When HfRhIn5 in #123 is calculated with r2SCAN meta-GGA, the volume of the conventional unit cell (7 atoms) is 151.0 Å³ and the volume per atom is 21.57 Å³.

When SrAu4In2 in #139 is calculated with r2SCAN meta-GGA, the volume of the conventional unit cell (Z = 2) is 301.5 Å³ and the volume per atom is 21.53 Å³.

We ran GGA-PBEsol on Pt4Cu3AgAs8 in #164 and found that its unit-cell volume is 277.2 Å³ and its number of formula units Z is 1.

We ran HSE06 hybrid DFT on InGa3As2SbP in #6 and found that its unit-cell volume is 201.0 Å³ and its number of formula units Z is 1.

We ran r²SCAN+rVV10 on WBi3 in #62 and found that its cell volume V (Z = 4) is 469.6 Å³.

When Ti3MoCu2 in #123 is calculated with r2SCAN meta-GGA, the cell volume is 88.81 Å³ and the number of atoms in the cell is 6.

When Nb4W2C3 in #12 is calculated with PET-OMAD-S (machine-learned potential), the volume of the conventional unit cell (Z = 2) is 238.8 Å³.

When Ni7MoO16 in #2 is calculated with r²SCAN+U+rVV10, the conventional cell volume is 242.4 Å³, the number of formula units Z is 1 and the volume per atom is 10.10 Å³.